Simulation summary

With r2SCAN, we obtain for MnAu2Sn3 (space group R-3c) a density of 9.98 g/cm³, an energy above competing phases of 72 meV/atom, a cohesive energy of 3.41 eV/atom and a states at Fermi level of 0.38 per eV per atom.
Calculations on vanadium dioxide fluoride (space group #9) with r2SCAN yield a density of 3.49 g/cm³, an energy above competing phases of 54 meV/atom and a cohesive energy of 5.40 eV/atom.
With a learned potential, we obtain for amorphous silicon scandium oxynitride (Si0.92Sc0.08O1.707N0.169) a density of 2.374 g/cm³, a number density of 69.559 atoms/nm³ and a mean coordination of the cations of 4.077.
With r2SCAN, we obtain for RhIrPt (space group #59) a density of 18.85 g/cm³, an energy above competing phases of 12 meV/atom, a cohesive energy of 6.10 eV/atom and a states at Fermi level of 1.34 per eV per atom.